Computed values

We ran DD-RSH-CAM with spin-orbit coupling on Zn3Hg2S5 in C2 and found that its calculated smallest vertical gap relative to the band gap Eg, both from DD-RSH-CAM is 0.00 eV.

When VGaO4 in I-4 is calculated with DD-RSH-CAM with spin-orbit coupling, the calculated smallest vertical gap relative to the band gap Eg, both from DD-RSH-CAM is 0.27 eV.